Simulation summary

Q: What does r²SCAN give for ZrTiNi₂Cu₂Al₂ (space group P4̄m2)?
A: The unit cell volume (8 atoms) is 109.6 Å³.

Task: estimate the PBEsol+D3(BJ) result for Ca2SeTe (space group R3m).
Answer: unit cell volume (hexagonal axes, 12 atoms) 444.6 Å³

Q: What does r2SCAN+rVV10 give for Pt2O2(SeO3) (space group P21/m)?
A: The unit cell volume (Z = 4) is 411.5 Å³ and the volume per atom is 12.86 Å³.

Q: What does Stillinger-Weber (force field) give for Hg4Se3Te (space group R3m)?
A: The unit cell volume (hexagonal axes) is 707.1 Å³ and the number of formula units Z is 3.

Task: estimate the SOGGA11 result for La₂Cu₃Ge (space group Pmm2).
Answer: unit cell volume (6 atoms) 133.9 Å³

Task: estimate the HSE result for Cd3SiO4F2 (space group P21/m).
Answer: unit cell volume 271.2 Å³, number of formula units Z 2 and volume per atom 13.56 Å³

Task: estimate the optPBE-vdW result for TaS₂ (tantalum(IV) sulfide) (space group Cm).
Answer: unit cell volume 122.1 Å³, number of atoms in the cell 6 and volume per atom 20.35 Å³

Q: What does RPBE give for InAu₂N (space group P4/mmm)?
A: The unit cell volume (4 atoms) is 98.85 Å³.

Task: estimate the GGA-PBEsol result for La₄Rh₄InGa (space group C2/m).
Answer: unit cell volume 441.3 Å³ and number of formula units Z 2

Task: estimate the r²SCAN result for hauerite (MnS2) (space group Pa-3).
Answer: unit cell volume (Z = 4) 222.1 Å³

Q: What does vdW-DF2 give for tetragonal LuLF?
A: The unit cell volume (24 atoms) is 293.3 Å³.

Task: estimate the r²SCAN result for Ca₈As (space group P3̄m1).
Answer: unit cell volume (9 atoms) 379.4 Å³ and volume per atom 42.16 Å³

Task: estimate the mBEEF result for Ag2PdSn (space group P4/mmm).
Answer: unit cell volume (Z = 1) 70.03 Å³

Task: estimate the PET-OMat-S (machine-learned potential) result for Mg2PbSiAs4 (space group I-4).
Answer: unit cell volume 432.5 Å³, number of atoms in the cell 16 and volume per atom 27.03 Å³

Task: estimate the HISS+SOC result for CaAuNiGe₂ (space group I4̄m2).
Answer: unit cell volume 182.4 Å³ and number of atoms in the cell 10

Task: estimate the GGA-PBEsol result for LaYNi₇ (space group R3m).
Answer: unit cell volume (hexagonal axes, Z = 6) 753.2 Å³ and volume per atom 13.95 Å³

Task: estimate the optB86b-vdW result for SbBrCl3 (space group P1).
Answer: unit cell volume (Z = 2) 308.1 Å³

Q: What does MACE-MPA-0 (machine-learned potential) give for WTaGe₂Si₂ (space group P4/mmm)?
A: The unit cell volume is 89.00 Å³ and the number of atoms in the cell is 6.

Task: estimate the rVV10 result for Hf₃Se₂Te₄ (space group P3̄m1).
Answer: unit cell volume 264.5 Å³ and number of formula units Z 1

Task: estimate the r²SCAN result for Li2AgSb (space group Cmcm).
Answer: unit cell volume 331.6 Å³, number of formula units Z 4 and volume per atom 20.72 Å³

Task: estimate the GGA-PBE result for K3P (space group P63/mmc).
Answer: unit cell volume 289.2 Å³ and number of atoms in the cell 8

Task: estimate the r²SCAN result for Ca₂In₃Al (space group P3m1).
Answer: unit cell volume (6 atoms) 155.0 Å³ and volume per atom 25.83 Å³

Task: estimate the PET-OMat-S (machine-learned potential) result for AuCu₃ (space group Pmmm).
Answer: unit cell volume (4 atoms) 53.67 Å³

Q: What does GGA-PBEsol give for Na6CTe (space group P-6m2)?
A: The unit cell volume (8 atoms) is 199.4 Å³.